DFT results

| formula | space group | functional | result |
|---|---|---|---|
| LiUBr$_{5}$ | C2/c | HSE06 | largest magnitude of the magnetisation integrated over one U-centred atomic sphere 1.94 μ_B |
| BiMnSbO$_{6}$ | P4$_{2}$nm | HSE06 | largest magnitude of the magnetisation integrated over one Mn-centred atomic sphere 3.87 μ_B |
| blödite-type Na$_{2}$Ni(SO$_{4}$)$_{2}$·4H$_{2}$O | - | HSE06 | largest magnitude of the magnetisation integrated over one Ni-centred atomic sphere 1.75 μ_B |
| Fr2NiCl5 | P4/mmm | HSE06 | largest magnitude of the magnetisation integrated over one Ni-centred atomic sphere 1.04 μ_B |